Simulation summary

compound; symmetry; theory; result
AgCu3Co4O12; Im-3; r²SCAN+U; "saturation magnetization 0.13 T; spin polarization at the Fermi level -96 %"
monoclinic Fe2P5O16; P2/c, monoclinic; r²SCAN+U; "saturation magnetization 0.33 T; spin polarization at the Fermi level 100 %"
orthorhombic Fe6CoRh; Cmmm, orthorhombic; r²SCAN; "saturation magnetization 2.34 T; spin polarization at the Fermi level -20 %"
LaMnNiP2; I-4m2; r²SCAN; "saturation magnetization 0.54 T; spin polarization at the Fermi level 60 %"
RbMgNpBr6; P-31c; r²SCAN+rVV10; saturation magnetization 0.14 T
Ni3Rh2; Immm; r²SCAN; "saturation magnetization 0.86 T; spin polarization at the Fermi level -62 %"